Ni₃Sr₂Te₂O₁₂ [C2, No. 5] was studied in r2SCAN meta-GGA, where its density equals 5.19 g/cm³, its energy above competing phases equals 1 meV/atom, its cohesive energy equals 4.61 eV/atom and its states at Fermi level equals 0.30 per eV per atom. Within r2SCAN+U, NiMoO4(OH) [P-1] is found to have a density of 3.96 g/cm³ and an energy above competing phases of 133 meV/atom.